Simulation summary

Within DFT-PBEsol, AuCu3-type In3Y (space group Pm-3m, no. 221) is found to have a unit-cell volume (Z = 1) of 95.18 Å³.
Within r2SCAN+U, CaFe2P2O8 (space group C2/c, no. 15) is found to have a unit-cell volume (Z = 8) of 1282 Å³ and a volume per atom of 12.33 Å³.
W2MoSi6 (space group C2/m) was studied in DFT-PBEsol, where its unit-cell volume equals 240.3 Å³ and its number of atoms in the cell equals 18.
Within r2SCAN+rVV10, SrRb6Cl8 (space group Fm-3m, no. 225) is found to have a unit-cell volume (60 atoms) of 2222 Å³.
Within SCAN, Zn2STe (space group P-4m2, no. 115) is found to have a unit-cell volume (4 atoms) of 94.20 Å³.
PdOsSc2 (space group P4/mmm, no. 123) was studied in OFR2, where its unit-cell volume equals 67.33 Å³ and its number of atoms in the cell equals 4.
Within r2SCAN+rVV10, Cu2GeTe2Se (space group Imm2, no. 44) is found to have a unit-cell volume (Z = 2) of 295.6 Å³ and a volume per atom of 24.63 Å³.
BiNaSO (space group I41md, no. 109) was studied in DFT (r2SCAN), where its unit-cell volume equals 305.6 Å³ and its number of atoms in the cell equals 16.